r2SCAN predicts that Mg2Rh3Zn (Cmmm) has a conventional cell volume (Z = 2) of 170.5 Å³.
r2SCAN gives magnesium metastannate (C2/m) a volume of the conventional unit cell of 235.9 Å³ and a number of atoms in the cell of 20.
PET-OMat-S (machine-learned potential) gives Sc2GaAlN4 (Imm2) a cell volume of 335.6 Å³ and a number of formula units Z of 4.
r²SCAN+rVV10 gives AgInSeS (I212121) a cell volume of 413.0 Å³, a number of formula units Z of 4 and a volume per atom of 25.81 Å³.
PBEsol gives NaBeAs (P-6m2) a unit cell volume of 56.71 Å³ and a number of formula units Z of 1.
r2SCAN gives SrZr(BO3)2 (R-3) a volume of the unit cell (hexagonal axes, 30 atoms) of 367.5 Å³.
PBEsol predicts that Y5Ir4In (P4/mmm) has a unit cell volume (10 atoms) of 207.1 Å³ and a volume per atom of 20.71 Å³.
r2SCAN gives Pd2PtH2 (P-3m1) a unit cell volume of 52.35 Å³ and a number of atoms in the cell of 5.
rVV10 gives anglesite (lead sulphate) a volume of the conventional unit cell (24 atoms) of 325.4 Å³.
r2SCAN gives Hf2CdN (P63/mmc) a conventional cell volume of 134.1 Å³ and a number of formula units Z of 2.
r2SCAN gives LaPbAlNbO6 (F-43m) a unit-cell volume (40 atoms) of 483.4 Å³.
r2SCAN gives KNaTiMn2As2O2 (I4mm) a conventional cell volume of 297.9 Å³ and a number of formula units Z of 2.
PET-MAD-S 1.6 (machine-learned potential) gives strontium titanium oxide (P4mm) a unit cell volume of 59.67 Å³ and a number of atoms in the cell of 5.
PBE gives TiVRhAl (F-43m) a unit-cell volume of 235.5 Å³, a number of formula units Z of 4 and a volume per atom of 14.72 Å³.
r2SCAN predicts that Mg2SiTe4 (I-42m) has a cell volume V (Z = 2) of 486.2 Å³ and a volume per atom of 34.73 Å³.
r²SCAN+rVV10 gives Pb5Se2Te3 (Immm) a cell volume V of 641.4 Å³ and a number of formula units Z of 2.
r2SCAN predicts that Ca2CdZnTe2Se2 (Pmm2) has a unit cell volume of 269.9 Å³ and a number of formula units Z of 1.
r2SCAN gives ScW3OsB5 (Cmcm) a unit cell volume (Z = 4) of 420.0 Å³.
r²SCAN+U predicts that nickel(II) chromite (Imma) has a conventional cell volume of 289.0 Å³ and a number of formula units Z of 4.
PBE predicts that lithium metaniobate (P4/mbm) has a unit cell volume of 115.3 Å³ and a number of atoms in the cell of 10.
r²SCAN+U gives Na3Li3Cu5F21 (P321) a unit cell volume of 400.3 Å³, a number of formula units Z of 1 and a volume per atom of 12.51 Å³.
r²SCAN+rVV10 predicts that monoclinic arsenic(III) selenide (P21/c) has a volume of the unit cell (20 atoms) of 523.0 Å³.
EAM (force field) predicts that W4Mo3 (R3m) has a unit cell volume (hexagonal axes, 21 atoms) of 333.3 Å³.
HSE06 gives stetindite (cerium(IV) orthosilicate) a unit cell volume of 300.2 Å³ and a number of atoms in the cell of 24.